{"formula": "TaNiO4", "sg": "I4_1md", "xc": "r2SCAN", "unit cell volume (Z = 4) [Å³]": 254.4, "volume per atom [Å³]": 10.60}